- OsBeGe in P3112, (11-21) surface: r2SCAN E_vac − EF 4.88 eV
- Np2O2Te in No. 139: r2SCAN maximum local spin magnetic moment μ_spin within a sphere 3.31 Bohr magnetons
- Cs3VO10S2 in No. 13: r2SCAN mean atoms-in-molecules (AIM) basin volume for Cs 36.4 Å^3, mean atoms-in-molecules (AIM) basin volume for V 7.6 Å^3, mean atoms-in-molecules (AIM) basin volume for S 3.7 Å^3, mean atoms-in-molecules (AIM) basin volume for O 17.9 Å^3
- Mn3Ni3As2P in P-62m: r2SCAN with spin–orbit coupling anisotropy constant K 0.41 MJ/m³, anisotropy energy E_ani 0.10 meV per magnetic atom
- Ir7Mg4Sb6 in No. 229: r2SCAN unscreened free-carrier plasma energy ħω_p 2.45 eV, lowest plasmon excitation energy 18.99 eV, solar absorptance of an opaque sample 53 %, T_lum (film thickness 10 nm) 23 %, avg. Im ε_inter for λ from 800 to 2500 nm 18
- In3VF6 in Pnnm: r2SCAN+U E_VBM − E_VBM(opposite spin) 0.02 eV, width of the fully spin-polarized energy window above the CBM 0.38 eV
- TlNa2Br5 in No. 63: r2SCAN+rVV10 per-atom electron population of the occupied Tl(6s) states 1.2, occupied Tl 6s band centre relative to the VBM -5.73 eV, per-atom electron population of the occupied Tl(6p) states 1.4, per-atom electron population of the occupied Br(4p) states 5.5, occupied Br 4p band centre relative to the VBM -1.42 eV
- (001) GaNaAs surface in No. 12, 14.2-Å-thick slab: HSE06 specific surface energy 0.21 J m⁻²
- rhombohedral holmium oxyfluoride: r2SCAN average Ho Bader charge 2.25 e, average O Bader charge -1.41 e, average F Bader charge -0.84 e
- CrYGeO5 in No. 55, at 600 kelvin: r2SCAN+U lattice thermal conductivity κL in the a direction 3.3 W/(m·K), b-axis lattice thermal conductivity 4.8 W/(m·K), κph ∥ c 4.2 W/(m·K)
- Sr3SiO in Pnma, neutral Si vacancy, Si-rich: r2SCAN+rVV10 formation energy E_f 2.95 eV
- ordered Mg0.5Cd0.5S0.75Se0.25 in No. 160, Au substituting for Cd (Au_Cd) (next to 1 S and 3 Se), on 1 of 8 sublattice sites: PBEsol (remark: doubtful: the moment doesn't fit the electron count, so bands are partly filled on this k-mesh) M_tot per cell 0.556 Bohr magnetons, highest spin magnetic moment among all atomic sites 0.119 Bohr magnetons